First-principles data

PBE run on MgCuZn2O4 [Cm] finished: volume of the conventional unit cell = 195.9 Å³, number of atoms in the cell = 16
HSE06 run on BePb3S4 [I-42m, no. 121] finished: conventional cell volume = 460.6 Å³, number of formula units Z = 2
PBEsol run on Ga3AlSbN3 [Pm, no. 6] finished: unit cell volume (8 atoms) = 125.1 Å³
r2SCAN run on Ba2ZrTiO6 [Fm-3m, no. 225] finished: conventional cell volume (40 atoms) = 550.4 Å³
r2SCAN run on TlAs2O6 [P-31m] finished: cell volume V = 229.0 Å³, number of atoms in the cell = 18
r2SCAN run on PuPt2In7 [I4/mmm] finished: unit cell volume = 471.4 Å³, number of atoms in the cell = 20
PBE run on GeSiO4 [C2221] finished: unit-cell volume (24 atoms) = 365.3 Å³
PBE run on Mo3RuPt2Si3 [P3m1] finished: unit-cell volume (Z = 1) = 151.7 Å³, volume per atom = 16.86 Å³
PET-OMat-S (machine-learned potential) run on CsRbTeI6 [F-43m] finished: unit-cell volume (Z = 4) = 1740 Å³
r2SCAN run on Pb2Ti4O9F2 [C2/m, no. 12] finished: unit-cell volume = 423.3 Å³, number of formula units Z = 2
r2SCAN+rVV10 run on In2ThSe3 [P21/m, no. 11] finished: volume of the unit cell = 381.2 Å³, number of formula units Z = 2
r2SCAN run on FeSi3 [Cmcm] finished: volume of the unit cell = 423.7 Å³, number of formula units Z = 8
LAK run on Rh3IrAl4 [P4/mmm, no. 123] finished: volume of the unit cell (8 atoms) = 108.6 Å³
r2SCAN+rVV10 run on Sr2Ca3As4 [P21/c, no. 14] finished: conventional cell volume (Z = 2) = 477.0 Å³
r2SCAN+D3(BJ)-ATM run on Ti4RuAlN2 [P-6m2] finished: cell volume = 99.98 Å³, number of atoms in the cell = 8
PBEsol run on AlGaF6 [P4/mmm, no. 123] finished: unit-cell volume = 103.7 Å³, number of atoms in the cell = 8
PBEsol run on K2Li2TiS4 [C222, no. 21] finished: unit cell volume = 422.0 Å³, number of formula units Z = 2, volume per atom = 23.44 Å³
HSE06 run on smithsonite (zinc carbonate) finished: unit cell volume (hexagonal axes, 30 atoms) = 284.1 Å³, volume per atom = 9.470 Å³
r2SCAN+rVV10 run on 3R-tantalum carbosulfide finished: cell volume (hexagonal axes, Z = 3) = 239.2 Å³, volume per atom = 15.95 Å³
r2SCAN+rVV10 run on Ag3Ge5P6 [I-43m, no. 217] finished: unit cell volume (56 atoms) = 1097 Å³
PBEsol run on 2H-copper aluminum oxide finished: volume of the conventional unit cell (Z = 2) = 80.19 Å³
MACE-MPA-0 (machine-learned potential) run on Ba3Sc2ZrS7O2 [C2/m, no. 12] finished: cell volume (Z = 2) = 689.5 Å³
PBEsol run on Sb4O7 [P-1, no. 2] finished: conventional cell volume (22 atoms) = 317.6 Å³
r2SCAN run on one-dimensional long-period superstructure PdCu3 [P4/mmm, no. 123] finished: unit cell volume = 346.6 Å³, number of formula units Z = 7